DFT results

r2SCAN meta-GGA gives Ag4 Au1 In1 (C2/m) a mean interband ε2 from 800 to 2500 nm of 22.